DFT results

ZrBr [P-6m2] by r2SCAN+rVV10 -> magnetic moment 0.00 μB/formula unit
Mn<sub>3</sub>Co<sub>2</sub>Ni [P4/mmm] by DFT-PBE (remark: another spin order may be lower) -> magnetic moment 12.89 μB/formula unit
MoInO<sub>4</sub> [P2<sub>1</sub>/c] by DFT (LDA) -> magnetic moment 0.69 μB/formula unit
HfFeP [Pnma] by DFT-r2SCAN -> magnetic moment 0.00 μB/formula unit
D019 Mn<sub>3</sub>Sn by PBEsol+SOC (remark: other calculations of this phase find no net moment) -> magnetic moment 9.71 μB/formula unit
Rb<sub>2</sub>CuCoCl<sub>6</sub> [P4/mmm] by r2SCAN+U+rVV10 -> magnetic moment 2.13 μB/formula unit
ScV2O6 [Cm] by r2SCAN+U (remark: the magnetic order is undecided) -> magnetic moment 1.00 μB/formula unit
Hf2VN3 [C2/m] by DFT-r2SCAN -> magnetic moment 2.00 μB/formula unit
NaCl [P42/mnm] by DFT-PBE -> magnetic moment 0.00 μB/formula unit
SrHg<sub>2</sub>F<sub>8</sub> [I-4] by DFT-r2SCAN -> magnetic moment 0.00 μB/formula unit
Co<sub>2</sub>NiPAs<sub>2</sub> [Cmc2<sub>1</sub>] by DFT-PBE -> magnetic moment 0.00 μB/formula unit
LaPrV<sub>2</sub>O<sub>6</sub> [P4/mmm] by DFT-PBE (remark: doubtful; another spin order may be lower) -> magnetic moment 4.34 μB/formula unit
BaZnTi₂N₄ [Pmma] by DFT-r2SCAN -> magnetic moment 0.00 μB/formula unit
Ba3Bi3CrO3 [P63/mmc] by DFT-r2SCAN -> magnetic moment 0.00 μB/formula unit
RuCoIr [I4mm] by DFT-r2SCAN (remark: doubtful; another spin order may be lower) -> magnetic moment 1.75 μB/formula unit
TaSi<sub>2</sub>N<sub>4</sub> [P-6m2] by DFT-r2SCAN (remark: the magnetic order is undecided) -> magnetic moment 0.87 μB/formula unit